Calculated properties

With r²SCAN and r²SCAN+rVV10, we obtain for W3MoTe4Se4 [P3m1] a high-frequency relative permittivity of 13.7, an ε_ion of 0.57, a n of 3.71, a refractive index anisotropy (Δn) of 1.406, a normal-incidence reflectance below the band gap of 0.331 and an electronic polarizability of 53.4 Å³ per formula unit. Calculations on BaTa2As2 [I4/mmm, tetragonal] with DFT (r2SCAN) yield a Ba 5p orbital occupancy per atom of 6.0, a Ba 5p-band center vs. EF (occupied states) of -13.95 eV, a Ta 5d orbital occupancy per atom of 4.1, a Ta 5d-band center vs. EF (occupied states) of -2.21 eV, an As 4s orbital occupancy per atom of 1.6 and an As 4s-band center vs. EF (occupied states) of -11.33 eV. Calculations on C6H10NO5P [P-1, triclinic] with r²SCAN+rVV10 yield a C 2p orbital occupancy per atom of 2.8, a band center ε_2p − E_VBM of occupied C states of -4.64 eV, a H 1s orbital occupancy per atom of 0.6, a band center ε_1s − E_VBM of occupied H states of -5.91 eV, a P 3p orbital occupancy per atom of 1.1 and a band center ε_3p − E_VBM of occupied P states of -4.98 eV. With DFT (r2SCAN), we obtain for SiP2O7 [P-1] a rigidity modulus of 79 GPa and a tensile modulus of 195 GPa. With r²SCAN with HSE06 band edges, we obtain for Ca vacancy in Ca2Sn [Pnma] (site 4c at 0.02 0.25 0.18, in the growth that favours it most) a formation energy (charge 0, Fermi level at VBM) of 1.30 eV, a formation energy (charge -1, Fermi level at VBM) of 1.31 eV and a formation energy (charge -2, Fermi level at VBM) of 1.35 eV. Calculations on HfNiIr2 [P4/mmm] with DFT (r2SCAN) yield a magnitude of the Ni quadrupole coupling constant of 6.68 MHz and a highest-frequency Ni NQR line of 3.34 MHz. With r²SCAN with HSE06 band edges, we obtain for Mg on Ti's site in BaMg3TiN4 [Cm] (in the growth that favours it most) (remark: further charges may be stable) a formation energy with the Fermi level at midgap of 0.72 eV. With DFT (r2SCAN), we obtain for Ti2CoNiPt2Zn2 [P-4m2] a log-log slope of magnetic moment versus volume of 0.92 and a bulk modulus (K) of 187 GPa. With r²SCAN with HSE06 band edges, we obtain for Ni on Ba's site in tetragonal BaTiO3 [P4mm] (in the growth that favours it most) (remark: further charges may be stable; By its imaginary polar vibration the perfect crystal would distort at 0 K, and these numbers are for the undistorted form) a formation energy (charge +2, Fermi level at VBM) of -0.47 eV, a formation energy (charge +1, Fermi level at VBM) of -0.01 eV, a formation energy (charge 0, Fermi level at VBM) of 1.54 eV, a formation energy (charge -1, Fermi level at VBM) of 4.46 eV and a formation energy (charge -2, Fermi level at VBM) of 8.45 eV. Calculations on CoThO3 [Pnma, orthorhombic] with r²SCAN+U yield a magnetic moment per atom of 0.0 Bohr magnetons per atom. Calculations on In2SbTe2 [P-3m1, trigonal] with r²SCAN+rVV10 yield an average volume per atom of 35 Å3/atom. Calculations on CaHf4N5 [R-3m] with DFT (r2SCAN) yield a rigidity modulus of 158 GPa, a tensile modulus of 387 GPa, a Poisson's ratio of 0.23, a crystallographic density Dx of 11.3 g/cm3, a bulk modulus (K) of 235 GPa and an A^U of 0.13. With DFT (r2SCAN), we obtain for Hf4NiGa [P4/mcc] a crystallographic density Dx of 12.5 g/cm3. With DFT (r2SCAN), we obtain for ordered AuIn1.5Ga0.5 [P-4m2, tetragonal] a calculated band gap Eg of 0.0 eV. With DFT (r2SCAN), we obtain for cubic perovskite CsCdF3 [Pm-3m] a mass-specific isochoric heat capacity at 298 K of 0.382 J g⁻¹ K⁻¹. Calculations on a Mn-on-Rh substitution in ScRhCuAl [F-43m, cubic] (sublattice concentration 1/8) with AM05 yield a D(E) averaged from about 0.4 eV below to about 0.4 eV above EF of 0.619 states/eV per atom, a spin polarization near the Fermi level of -9.88 %, a total spin moment per cell of 3.323 μB and a maximum site-projected spin moment of 2.917 μB. Calculations on V2CN [Amm2, orthorhombic] with hybrid DFT (HSE06) yield an average volume per atom of 9 Å3/atom. Calculations on Er2PoS2 [Immm, orthorhombic] with r²SCAN+rVV10 (remark: 4f levels left out) yield an E_hull of 19 meV atom⁻¹, a crystallographic density Dx of 6.83 g/cm3 and a ΔHf (incl. SOC) of -1.983 eV/atom. With r²SCAN+rVV10 shifted to the HSE06 gap, we obtain for PtGeSe3 [C2/m, monoclinic] a zero-frequency electronic refractive index of 2.98, a high-frequency relative permittivity of 8.91, a refractive index at 589 nm of 3.52, a long-wavelength Δn of 0.338, a refractive-index anisotropy at 589 nm of 0.306 and a direct absorption edge (α = 1 μm⁻¹) of 2.05 eV. Calculations on Fr2HCl [R-3m, rhombohedral] with r²SCAN + SOC yield a r²SCAN bandgap including SOC of 3.13 eV. Calculations on Cs2HgGeSe4 [I-42m, tetragonal] with DFT-PBEsol yield a ⟨ε∞⟩ of 5.917 and a zero-frequency electronic refractive index (directional average) of 2.432. Experimentally, ZrS2 (P-3m1) has a band gap of 1.82 eV. With DFT (LDA), we obtain for ZrS2 [P21/c, monoclinic] a calculated band gap Eg of 0.4 eV. Calculations on a (010)-oriented NaLiTe surface [Pnma, orthorhombic] (4.6 Å slab) with DFT-PBEsol yield a VBM depth below vacuum of 4.3 eV. With HSE06 + SOC, we obtain for Si0.0625Ge0.9375/Hg0.5Zn0.5S0.9375Se0.0625 on GaAs(110) (remark: this method failed a lab check: barrier for electrons) a conduction band discontinuity ΔEc (positive if higher in Hg0.5Zn0.5S0.9375Se0.0625) of -0.494 eV.